First-principles data

Within r2SCAN, zinc manganese selenide (Zn2MnSe3) in Cc, No. 9 is found to have a cell volume (Z = 4) of 564.0 Å³.

BiSc(BO3)2 in R-3 was studied in r2SCAN, where its unit cell volume (hexagonal axes, Z = 3) equals 342.3 Å³ and its volume per atom equals 11.41 Å³.

Within PET-OMAD-S (machine-learned potential), sodium beryllium sulfide (Na2BeS2) in Ibam, No. 72 is found to have a volume of the unit cell (Z = 4) of 364.4 Å³ and a volume per atom of 18.22 Å³.

Within r2SCAN+U, nickel iron titanium oxide (NiFe4Ti3O12) in P1, No. 1 is found to have a unit-cell volume of 207.2 Å³ and a number of atoms in the cell of 20.

Within r2SCAN, magnesium copper germanide (MgCu2Ge) in Fm-3m, No. 225 is found to have a unit cell volume of 223.8 Å³, a number of formula units Z of 4 and a volume per atom of 13.99 Å³.

Within PET-OMat-S (machine-learned potential), Co2Cu5 in C2/m is found to have a unit-cell volume (Z = 2) of 161.3 Å³ and a volume per atom of 11.52 Å³.

Within SevenNet-l3i5 (machine-learned potential), barium cadmium calcium selenide (Ba2CdCaSe4) in P2/m, No. 10 is found to have a volume of the unit cell (8 atoms) of 244.6 Å³ and a volume per atom of 30.58 Å³.

SiGe7 in P-43m, No. 215 was studied in PET-MAD-S 1.6 (machine-learned potential), where its cell volume equals 180.4 Å³ and its number of atoms in the cell equals 8.

mercury zinc selenide (HgZn3Se4) in P-43m, No. 215 was studied in r2SCAN, where its cell volume V equals 194.1 Å³ and its number of formula units Z equals 1.

Within PBEsol, lutetium bismuth oxide (Lu2BiO2) in I4/mmm, No. 139 is found to have a volume of the unit cell (Z = 2) of 185.9 Å³.

intermetallic Co2Rh3Pt2 in C2/m, No. 12 was studied in PET-OMat-S (machine-learned potential), where its unit cell volume (14 atoms) equals 191.9 Å³.

Cs3Li2MgPSeS in Pmn21 was studied in rev-vdW-DF2, where its unit cell volume equals 496.6 Å³ and its number of formula units Z equals 2.

Ba3CaTa2O9 in P-3m1 was studied in PBEsol, where its unit cell volume (Z = 1) equals 219.0 Å³ and its volume per atom equals 14.60 Å³.

LaRhSn3 in I4mm was studied in rev-vdW-DF2, where its unit-cell volume (Z = 2) equals 262.0 Å³.

Within PBE, niobium ruthenium molybdenum carbide (NbRu4MoC6) in P-6m2, No. 187 is found to have a volume of the unit cell of 122.8 Å³ and a number of atoms in the cell of 12.

Within PBEsol, VNi2Ag in P4/mmm is found to have a volume of the conventional unit cell of 50.09 Å³ and a number of atoms in the cell of 4.

Within r2SCAN, In4NP3 in Cm, No. 8 is found to have a unit cell volume (Z = 2) of 366.0 Å³.

Within MEAM (force field), hcp Li in P63/mmc is found to have a volume of the unit cell of 42.52 Å³ and a number of atoms in the cell of 2.

stannite-type Cu2ZnGeSe4 was studied in PET-MAD-S 1.6 (machine-learned potential), where its unit cell volume (Z = 2) equals 349.6 Å³.

C14H24N2NiO15P4 in C2/c was studied in rVV10, where its volume of the conventional unit cell (Z = 4) equals 2254 Å³ and its volume per atom equals 9.393 Å³.

intermetallic WMn2Ga in Fm-3m, No. 225 was studied in LDA, where its unit cell volume equals 194.4 Å³ and its number of atoms in the cell equals 16.

Within r2SCAN, gallium aluminum arsenide (Ga4Al3As7) in R3, No. 146 is found to have a cell volume V (hexagonal axes) of 957.7 Å³ and a number of atoms in the cell of 42.

In2Bi in P-6m2 was studied in PBE, where its conventional cell volume (3 atoms) equals 91.72 Å³.

Within PET-OMat-S (machine-learned potential), intermetallic Mg4PdAu2 in R-3m, No. 166 is found to have a volume of the unit cell (hexagonal axes, 21 atoms) of 401.6 Å³.